- CoAg (space group P4/mmm): EAM (force field) volume of the conventional unit cell (Z = 1) 28.59 Å³
- AlGa<sub>5</sub>N<sub>6</sub> (space group R3): GFN1-xTB (tight binding) cell volume V (hexagonal axes, Z = 3) 462.5 Å³
- INa<sub>2</sub>O<sub>8</sub>P (space group P3): DFT (PBEsol) unit cell volume (Z = 1) 344.2 Å³
- C<sub>6</sub>H<sub>10</sub>N<sub>4</sub>O (space group P-1): r²SCAN+D3(BJ) conventional cell volume (Z = 2) 413.8 Å³
- diamond cubic Si (space group Fd-3m): PET-MAD-S 1.6 (machine-learned potential) unit cell volume (8 atoms) 161.4 Å³
- CsFe<sub>12</sub>O<sub>48</sub>Si<sub>16</sub> (space group C2): r²SCAN+U+rVV10 conventional cell volume (154 atoms) 1971 Å³, volume per atom 12.80 Å³
- Ir<sub>3</sub>PbSn<sub>2</sub> (space group R32): DFT (PBEsol) cell volume V (hexagonal axes, 36 atoms) 709.3 Å³
- TaW<sub>5</sub> (space group P2/m): PET-MAD-S 1.6 (machine-learned potential) volume of the unit cell 97.42 Å³, number of atoms in the cell 6
- AsCuSr (space group P6<sub>3</sub>/mmc): r²SCAN+rVV10 cell volume V 131.9 Å³, number of atoms in the cell 6, volume per atom 21.98 Å³
- TcSi (space group P213): DFT (r2SCAN) conventional cell volume (Z = 4) 106.8 Å³
- ordered InSe<sub>0.5</sub>S<sub>0.5</sub> (space group P-6m2): PBE+D3(BJ) unit cell volume (8 atoms) 222.1 Å³
- AlAs<sub>3</sub>In<sub>3</sub>N (space group P3m1): MS-B86bl conventional cell volume 192.5 Å³, number of formula units Z 1
- AsB<sub>6</sub>N<sub>5</sub> (space group Cm): GFN1-xTB (tight binding) volume of the conventional unit cell 171.7 Å³, number of formula units Z 2, volume per atom 7.152 Å³
- Ge<sub>3</sub>TaTi<sub>2</sub> (space group Pmmm): MACE-MPA-0 (machine-learned potential) unit cell volume (6 atoms) 96.95 Å³
- NaSr2CdSnBi (space group P3m1): r²SCAN+rVV10 unit cell volume (6 atoms) 183.9 Å³, volume per atom 30.65 Å³
- AuSiY<sub>2</sub> (space group Amm2): DFT (r2SCAN) conventional cell volume 187.0 Å³, number of formula units Z 2, volume per atom 23.38 Å³